Formula & Symmetry & System & Functional & Remark & Result \\
\hline
HoMnFeCP & C2/m & - & DFT (r2SCAN) & - & mass density 8.00 g cm⁻³; energy relative to competing phases 103 meV atom⁻¹; density of states at the Fermi level 0.42 per eV per atom \\
ReWSe$_3$Te & P3m1 & - & r2SCAN+D3(BJ) & - & mass density 9.539 g cm⁻³; average nearest-neighbor distance 2.551 Å; unit-cell edge length a 3.317 Å; lattice parameter c 13.42 Å; mean distance between the rhenium site and the 6 closest atoms 2.613 Å \\
Au$_2$TiF$_6$ & P-31m & - & DFT (r2SCAN) & - & mass density 7.392 g cm⁻³; average nearest-neighbor distance 2.017 Å; unit-cell edge length a 4.953 Å; lattice parameter c 5.876 Å; mean distance between the gold site and the 6 closest atoms 2.514 Å \\
Ag3GaI6 & C2 & - & DFT (r2SCAN) & - & mass density 4.99 g cm⁻³; energy relative to competing phases 21 meV atom⁻¹; E$_{coh}$ per atom 2.31 eV per atom \\
amorphous Hf66Al16Zr12Lu6 oxide & - & - & r2SCAN+rVV10 & a learned potential made the glass & ρ 8.179 g cm⁻³; Young's modulus 153.419 GPa; average coordination number of the cations 6.052; mean bond length 2.077 Å; per-atom formation energy -3.639 eV per atom \\
Rb3Y3Se4S2 & Cmcm & - & DFT (r2SCAN) & - & mass density 4.23 g cm⁻³; energy relative to competing phases 4 meV atom⁻¹; E$_{coh}$ per atom 4.63 eV per atom \\
Ti$_2$NbO$_6$ & P-31m & - & DFT (r2SCAN) & - & mass density 4.93 g cm⁻³; energy relative to competing phases 52 meV atom⁻¹; E$_{coh}$ per atom 6.75 eV per atom; density of states at the Fermi level 0.53 per eV per atom \\
Sr$_6$ZnGa & Cmmm & - & DFT (r2SCAN) & - & mass density 3.278 g cm⁻³; average nearest-neighbor distance 3.522 Å; unit-cell edge length a 7.985 Å; lattice parameter b 20.83 Å; lattice parameter c 4.025 Å; mean distance between the gallium site and the 8 closest atoms 3.360 Å \\
NbMo$_3$Se$_2$Te$_6$ & P3m1 & - & r2SCAN+rVV10 & - & mass density 7.269 g cm⁻³; average nearest-neighbor distance 2.680 Å; unit-cell edge length a 3.524 Å; mean distance between the niobium site and the 6 closest atoms 2.692 Å \\
NbCrB$_3$ & Amm2 & m/n superlattice, m = 1, n = 1 & DFT (PBEsol) & - & mass density 6.617 g cm⁻³; average nearest-neighbor distance 1.962 Å; unit-cell edge length a 3.028 Å; lattice parameter b 3.144 Å; lattice parameter c 18.70 Å; mean Cr–neighbor distance (7 nearest neighbors) 2.308 Å \\
amorphous Sn54Ge30Ga16 oxide & - & - & r2SCAN+rVV10 & a learned potential made the glass & ρ 5.771 g cm⁻³; Young's modulus 95.198 GPa; average coordination number of the cations 5.233; mean bond length 1.974 Å; per-atom formation energy -1.750 eV per atom \\
Cu$_2$Cd$_2$Zn$_5$GeS$_{10}$ & C2 & - & r2SCAN+rVV10 & - & mass density 4.46 g cm⁻³; energy relative to competing phases 11 meV atom⁻¹; E$_{coh}$ per atom 3.47 eV per atom \\